DFT results

Within HISS, Al5N2Sb3 (space group Imm2) is found to have a calculated E_gap of 0.0 eV.